Calculated properties

Crystal  Space group  System  Functional  Remark  Surface energy γ [J/m²]
hexagonal Ga2Zr  P63/mmc, No. 194  (10-10) face  r²SCAN  -  1.51
Mg5Rh2  P63/mmc  (10-10) surface, ending in half a plane of Mg over Mg  r²SCAN  -  1.11
cubic Bi3MnPd12  Im-3m, No. 229  (211) face  r²SCAN  -  1.27
wurtzite BeO  P63mc  (21-30) surface  r²SCAN  -  1.63
monoclinic As23Ir8N  Pm, No. 6  (100) face  r²SCAN  -  1.21
monoclinic ordered Ba0.25Sr0.75ZrO3  Pm, No. 6  (101) face  r²SCAN  -  1.20
orthorhombic FI6Nb3  Cmce, No. 64  (010) face  r2SCAN+rVV10  -  0.11
In2TeS2  I41md  (211) surface  r2SCAN+rVV10  may be polar  0.55
tetragonal GeO4Zr  P-421m, No. 113  (110) face  r²SCAN  -  0.91
trigonal AlSi2Y  P-3m1, No. 164  (10-11) face, 10.1 Å film  MACE-MPA-0 (machine-learned potential)  -  1.36
orthorhombic Sb2SnZn2  Cmcm, No. 63  (150) face  r2SCAN+rVV10  -  0.60
orthorhombic ordered Cd0.8Zn0.2S0.8Te0.2  Imm2, No. 44  (010) face, 8.3 Å film  r2SCAN+rVV10  -  0.49
orthorhombic B2CoW2  Immm, No. 71  (011) face, outermost layer a half-occupied layer of Co, subsurface WB  r²SCAN  -  3.98
tetragonal EuGa4  I4/mmm, No. 139  (101) face  r²SCAN  -  0.84
monoclinic Ba2GeO4  P21/c, No. 14  (100) face  r²SCAN  -  0.72
rhombohedral La2MnNiO6  -  (10-14) face, outermost layer 2 O, subsurface La2NiMnO2  r2SCAN+U  -  1.34
hexagonal As3Nb4Se  P-6m2, No. 187  (10-10) face  r²SCAN  -  1.77
Mg2CdZn2Se5  I-4m2  (100) surface, 4.1 Å film  r²SCAN  -  0.38
monoclinic ScSrTe4Y  P2/m, No. 10  (110) face  r²SCAN  -  0.42
orthorhombic I3La  Cmcm, No. 63  (001) face, outermost layer I, subsurface LaI  r2SCAN+rVV10  -  0.21
orthorhombic Al2BaSe4  Cccm, No. 66  (010) face, outermost layer a half-occupied layer of Ba, subsurface Se  r2SCAN+rVV10  -  0.51
tetragonal CuGa2Ru  P4/mmm, No. 123  (110) face, 6.6 Å film  LDA (VWN)  doubtful: it includes the strain energy of another functional's geometry  1.46
triclinic Al7CuN16Ti8  P-1, No. 2  (312) face  PBEsol  -  1.40
tetragonal Ni2Sn2Th  P4/nmm, No. 129  (201) face, no spin  r²SCAN  -  1.36
chalcopyrite As2CdGe  -  (101) face  r2SCAN+rVV10  -  0.81
hexagonal Au4BaK  P6/mmm, No. 191  (0001) face, another cut  r²SCAN  -  0.49
LiSn  Fd-3m  (210) surface  r2SCAN+rVV10  perhaps lowered by a distortion  0.22
tetragonal Cs4S4Si  P42/nmc, No. 137  (110) face  r²SCAN  -  0.10
hexagonal Al9BaFe2  P6/mmm, No. 191  (30-31) face  r²SCAN  -  1.33
In3Se2S2  C2/m  (110) surface, 14.8 Å film  PBEsol+D3(BJ)  doubtful: it includes the strain energy of another functional's geometry  0.74
NbVO2Cl4  P1  (20-1) surface  r²SCAN  perhaps lowered by a distortion  0.26
tetragonal BaFeLaO4  I4mm, No. 107  (114) face  r²SCAN  -  0.96